Task: estimate the r2SCAN+rVV10 result for Rb2KAu3Sb2 (R-3m).
Answer: electron mass (in the ab plane) 0.21 m_e and electron mass (along c) 3.0 m_e

Task: estimate the r2SCAN+rVV10 result for SbSe6IF6 (P2/c).
Answer: electron mass (along c) 0.44 m_e, electron mass (along b) 4.2 m_e and electron mass (normal to the bc plane) 11 m_e

Task: estimate the DFT (r2SCAN) result for Cs6Bi4O9 (P-1).
Answer: electron mass (along [1−10]) 0.51 m_e, electron mass (at 14° from [10−1]) 10 m_e and electron mass (at 10° from [111]) 15 m_e

Task: estimate the DFT (r2SCAN) result for CeAc2N3 (Cmc2_1).
Answer: electron mass (along c) 0.61 m_e, electron mass (along a) 0.88 m_e and electron mass (along b) 1.4 m_e

Q: What does DFT (r2SCAN) give for NaLi2AlH6 (R3)?
A: The electron mass (in the ab plane) is 0.78 m_e and the electron mass (along c) is 0.32 m_e.

Task: estimate the r2SCAN+U result for cobalt(II) pyroarsenate (Co2As2O7) (P1).
Answer: electron mass (at 21° from the normal to the bc plane) 0.36 m_e, electron mass (at 14° from [01−1]) 0.40 m_e and electron mass (at 15° from [111]) 0.42 m_e

Q: What does r2SCAN+U give for NaNiAsO4 (R-3)?
A: The electron mass (in the ab plane) is 0.42 m_e and the electron mass (along c) is 0.55 m_e.